DFT results

V2PaErO8 in No. 82 was studied in r2SCAN, where its NV (300 K) equals 1.1e+20 per cm³, its valence-band separation Ev1 − Ev2 within the VBM spin channel equals 0.23 eV and its energy spacing ΔE between the α- and β-spin valence-band tops equals 2.55 eV.

Within r2SCAN+U, CrCoF6 in No. 2 is found to have a NV (300 K) of 6.7e+20 per cm³, a valence-band separation Ev1 − Ev2 within the VBM spin channel of 0.02 eV and an energy spacing ΔE between the α- and β-spin valence-band tops of 1.61 eV.

Within r2SCAN+U, V3CrNa4O8 in No. 12 is found to have a NV (300 K) of 1.4e+20 per cm³, a valence-band separation Ev1 − Ev2 within the VBM spin channel of 0.00 eV and an energy spacing ΔE between the α- and β-spin valence-band tops of 0.04 eV.

Within r2SCAN, Lu5Tc2O12 in C2/m is found to have a NV (300 K) of 5.7e+20 per cm³, a valence-band separation Ev1 − Ev2 within the VBM spin channel of 0.08 eV and an energy spacing ΔE between the α- and β-spin valence-band tops of 0.07 eV.

Within r2SCAN+U, VSnO4 in No. 65 is found to have a NV (300 K) of 1.3e+20 per cm³, a valence-band separation Ev1 − Ev2 within the VBM spin channel of 1.19 eV and an energy spacing ΔE between the α- and β-spin valence-band tops of 0.74 eV.

Ti3TeCl7 in No. 156 was studied in r2SCAN+U+rVV10, where its NV (300 K) equals 1.6e+20 per cm³, its valence-band separation Ev1 − Ev2 within the VBM spin channel equals 0.03 eV and its energy spacing ΔE between the α- and β-spin valence-band tops equals 0.79 eV.

Within r2SCAN+rVV10, UPa2Rb3As6 in No. 12 is found to have a NV (300 K) of 2.2e+20 per cm³, a valence-band separation Ev1 − Ev2 within the VBM spin channel of 0.12 eV and an energy spacing ΔE between the α- and β-spin valence-band tops of 0.09 eV.

monoclinic Li2V2P3O12 was studied in r2SCAN+U, where its NV (300 K) equals 8.9e+20 per cm³, its valence-band separation Ev1 − Ev2 within the VBM spin channel equals 0.00 eV and its energy spacing ΔE between the α- and β-spin valence-band tops equals 1.59 eV.

Within r2SCAN+U, CeLiO2 in No. 14 is found to have a NV (300 K) of 3.2e+21 per cm³, a valence-band separation Ev1 − Ev2 within the VBM spin channel of 0.00 eV and an energy spacing ΔE between the α- and β-spin valence-band tops of 2.73 eV.

Within r2SCAN+U, CoMn3O8 in R-3m is found to have a NV (300 K) of 1.3e+21 per cm³, a valence-band separation Ev1 − Ev2 within the VBM spin channel of 0.00 eV and an energy spacing ΔE between the α- and β-spin valence-band tops of 0.11 eV.

Within r2SCAN+U, UTlRbCl6 in No. 163 is found to have a NV (300 K) of 3.8e+20 per cm³, a valence-band separation Ev1 − Ev2 within the VBM spin channel of 0.00 eV and an energy spacing ΔE between the α- and β-spin valence-band tops of 1.16 eV.

Within r2SCAN, Cu2Ba2F7 in No. 2 is found to have a NV (300 K) of 8.7e+20 per cm³, a valence-band separation Ev1 − Ev2 within the VBM spin channel of 1.01 eV and an energy spacing ΔE between the α- and β-spin valence-band tops of 1.20 eV.

PuLi2O4 in No. 62 was studied in r2SCAN, where its NV (300 K) equals 2.2e+20 per cm³, its valence-band separation Ev1 − Ev2 within the VBM spin channel equals 0.00 eV and its energy spacing ΔE between the α- and β-spin valence-band tops equals 1.10 eV.

Within r2SCAN+U, VUCr2O8 in No. 65 is found to have a NV (300 K) of 4.3e+19 per cm³, a valence-band separation Ev1 − Ev2 within the VBM spin channel of 0.47 eV and an energy spacing ΔE between the α- and β-spin valence-band tops of 1.19 eV.

Within r2SCAN, Cu3B6O12·H2O in No. 43 is found to have a NV (300 K) of 3.8e+20 per cm³, a valence-band separation Ev1 − Ev2 within the VBM spin channel of 0.01 eV and an energy spacing ΔE between the α- and β-spin valence-band tops of 0.05 eV.

NpAc3O7 in No. 63 was studied in r2SCAN, where its NV (300 K) equals 1.3e+20 per cm³, its valence-band separation Ev1 − Ev2 within the VBM spin channel equals 0.08 eV and its energy spacing ΔE between the α- and β-spin valence-band tops equals 1.60 eV.

Within r2SCAN, Pu2LiNa3S6 in No. 12 is found to have a NV (300 K) of 4.7e+19 per cm³, a valence-band separation Ev1 − Ev2 within the VBM spin channel of 0.09 eV and an energy spacing ΔE between the α- and β-spin valence-band tops of 0.83 eV.

CrCsGe2Br8 in No. 147 was studied in r2SCAN+U+rVV10, where its NV (300 K) equals 1.4e+20 per cm³, its valence-band separation Ev1 − Ev2 within the VBM spin channel equals 0.24 eV and its energy spacing ΔE between the α- and β-spin valence-band tops equals 0.11 eV.

Within r2SCAN, TiEuSiO5 in No. 15 is found to have a NV (300 K) of 1.4e+21 per cm³ and a valence-band separation Ev1 − Ev2 within the VBM spin channel of 0.00 eV.

Eu(OH)3 in P63/m was studied in r2SCAN, where its NV (300 K) equals 2.5e+20 per cm³, its valence-band separation Ev1 − Ev2 within the VBM spin channel equals 0.01 eV and its energy spacing ΔE between the α- and β-spin valence-band tops equals 0.21 eV.